Computed values

Compound	Symmetry	Functional	Mean phonon frequency (Fe) [cm-1]	Mean phonon frequency (Cr) [cm-1]	Mean phonon frequency (Ir) [cm-1]	Mean phonon frequency (O) [cm-1]
IrCrFeO6	#163	r2SCAN+U	201	274	184	459